Computed values

orthorhombic Hf$_{3}$B$_{4}$ [Immm, no. 71]
functional: PET-OMat-S (machine-learned potential)
conventional cell volume: 163.0 Å³
number of formula units Z: 2
volume per atom: 11.64 Å³

monoclinic Se [C2/c, no. 15]
functional: rev-vdW-DF2
conventional cell volume (40 atoms): 1165 Å³
volume per atom: 29.12 Å³

Pb2HgS3 [C2/m]
functional: DFT-r2SCAN
conventional cell volume: 309.6 Å³
number of atoms in the cell: 12

orthorhombic BaLaAuS$_{3}$ [Cmcm, no. 63]
functional: SevenNet-l3i5 (machine-learned potential)
conventional cell volume (Z = 4): 639.0 Å³

trigonal BaPtTeO$_{6}$ [P312, no. 149]
functional: MS1
conventional cell volume (Z = 1): 141.1 Å³

Ru [Fm-3m]
functional: DFT (LDA)
conventional cell volume (4 atoms): 52.30 Å³

monoclinic Sn$_{3}$O$_{4}$ [P2$_{1}$/c, no. 14]
functional: rVV10
conventional cell volume: 241.1 Å³
number of formula units Z: 2

rhombohedral In$_{2}$CO [R$\bar{3}$m, no. 166]
functional: DFT (LDA)
conventional cell volume (hexagonal axes, Z = 6): 346.0 Å³

rhombohedral Ti$_{2}$GaN [R$\bar{3}$m, no. 166]
functional: DFT-HSE06
conventional cell volume (hexagonal axes): 153.5 Å³
number of formula units Z: 3
volume per atom: 12.79 Å³

tetragonal BaPbSn$_{2}$O$_{6}$ [P4$_{2}$/mcm, no. 132]
functional: SevenNet-0 (machine-learned potential)
conventional cell volume: 287.5 Å³
number of atoms in the cell: 20

orthorhombic LiAgF$_{4}$ [Pmna, no. 53]
functional: DFT-r2SCAN
conventional cell volume: 146.2 Å³
number of formula units Z: 2

monoclinic TlUO$_{2}$(HSeO$_{3}$)(SeO$_{3}$) [P2$_{1}$/c, no. 14]
functional: DFT-r2SCAN
conventional cell volume: 861.1 Å³
number of formula units Z: 4

cubic LiLaNiSn [F$\bar{4}$3m, no. 216]
functional: DFT-r2SCAN
conventional cell volume: 310.6 Å³
number of atoms in the cell: 16

2H-BaNiO3 [P63/mmc]
functional: r²SCAN+U
conventional cell volume (10 atoms): 132.1 Å³

Os7Ir2Cu [P-6m2]
functional: DFT-PBE
conventional cell volume (Z = 1): 141.8 Å³

cubic HfSe$_{2}$ [Pa$\bar{3}$, no. 205]
functional: r²SCAN+D3(BJ)
conventional cell volume: 279.9 Å³
number of formula units Z: 4
volume per atom: 23.33 Å³